{"compound": "AgSbBr4", "space_group": "P2/c, no. 13", "method": "r²SCAN+rVV10", "total magnetic moment per atom [μ_B/atom]": 0.0}
{"compound": "lanthanum monosilicide (LaSi)", "space_group": "Cmcm, no. 63", "method": "PBEsol", "total magnetic moment per atom [μ_B/atom]": 0.0}
{"compound": "HgVF6", "space_group": "R-3, no. 148", "method": "r2SCAN", "total magnetic moment per atom [μ_B/atom]": 0.0}
{"compound": "Fe3Rh2", "space_group": "C2/m, no. 12", "method": "r2SCAN", "total magnetic moment per atom [μ_B/atom]": 2.2, "experimental value": "Fe0.6Rh0.4 (alloy): saturation moment per atom = 2.26 μB (0 K)"}
{"compound": "La2YAs2", "space_group": "P4/mbm, no. 127", "method": "r²SCAN+rVV10", "total magnetic moment per atom [μ_B/atom]": 0.1}
{"compound": "HfGe2N4", "space_group": "C2/m, no. 12", "method": "r2SCAN", "total magnetic moment per atom [μ_B/atom]": 0.0}
{"compound": "Tl2PbCrCl6", "space_group": "P-1", "method": "r²SCAN+U+rVV10", "total magnetic moment per atom [μ_B/atom]": 0.0}
{"compound": "Sc6PtSb2", "space_group": "P-62m, no. 189", "method": "r2SCAN", "total magnetic moment per atom [μ_B/atom]": 0.5}
{"compound": "FeCo2Ni2", "space_group": "R3m, no. 160", "system": "ε_biax = -1.5% in the (0001) plane", "method": "HSEsol", "remark": "doubtful: the run may have ended in a false, metastable or unconverged electronic or spin state", "total magnetic moment per atom [μ_B/atom]": 1.7}
{"compound": "LiTl11Pa4F32", "space_group": "Imm2, no. 44", "method": "PBE0", "total magnetic moment per atom [μ_B/atom]": 0.0}
{"compound": "chromium(III) fluoride (CrF3)", "space_group": "R-3c, no. 167", "method": "OFR2", "remark": "in its own antiferromagnetic order", "total magnetic moment per atom [μ_B/atom]": 0.0}
{"compound": "OsPtSb6", "space_group": "C2/m, no. 12", "method": "r²SCAN+rVV10", "total magnetic moment per atom [μ_B/atom]": 0.0}
{"compound": "Ba2Ag2CoO2Se2 (100) surface", "space_group": "I4/mmm, no. 139", "system": "film 6.0 angstroms in thickness", "method": "r2SCAN", "total magnetic moment per atom [μ_B/atom]": 0.3}
{"compound": "GdY3O6", "space_group": "Ia-3, no. 206", "method": "r2SCAN", "remark": "the magnetic order is undecided", "total magnetic moment per atom [μ_B/atom]": 0.7}
{"compound": "La3TcO7", "space_group": "Cmcm, no. 63", "method": "r2SCAN", "total magnetic moment per atom [μ_B/atom]": 0.0}
{"compound": "Hf3MnRu4", "space_group": "P4/mmm", "method": "r2SCAN", "total magnetic moment per atom [μ_B/atom]": 0.0}
{"compound": "CsCuF3", "space_group": "P4/mbm, no. 127", "method": "r2SCAN", "total magnetic moment per atom [μ_B/atom]": 0.2}
{"compound": "Na2BrF8", "space_group": "C2/m, no. 12", "method": "r2SCAN", "total magnetic moment per atom [μ_B/atom]": 0.1}
{"compound": "Ni2RuS4", "space_group": "Imma, no. 74", "method": "r2SCAN", "total magnetic moment per atom [μ_B/atom]": 0.1}
{"compound": "inverse Heusler Fe2RuGe", "method": "r2SCAN", "total magnetic moment per atom [μ_B/atom]": 1.4}
{"compound": "Ga2CrO5", "space_group": "Pnnm, no. 58", "method": "r²SCAN+U", "total magnetic moment per atom [μ_B/atom]": 0.0}
{"compound": "NbCrB3", "space_group": "Cmcm, no. 63", "method": "r2SCAN", "total magnetic moment per atom [μ_B/atom]": 0.0}
{"compound": "BaBi4Cu3O12", "space_group": "Im-3, no. 204", "method": "r2SCAN", "total magnetic moment per atom [μ_B/atom]": 0.0}
{"compound": "Sc2Ge2O7", "space_group": "Fd-3m", "method": "PBE0", "total magnetic moment per atom [μ_B/atom]": 0.0}